* HfSSe [P3m1]: LDA unit cell volume (Z = 4) 263.0 Å³
* NaRhS$_2$ [R$\bar{3}$m]: PET-OMat-S (machine-learned potential) unit cell volume (hexagonal axes) 259.0 Å³, number of atoms in the cell 12
* Li$_5$HF$_4$ [R$\bar{3}$m]: PBEsol unit cell volume (hexagonal axes, 30 atoms) 241.6 Å³
* GdPt2 [Fd-3m]: r2SCAN+rVV10 cell volume 446.6 Å³, number of formula units Z 8, volume per atom 18.61 Å³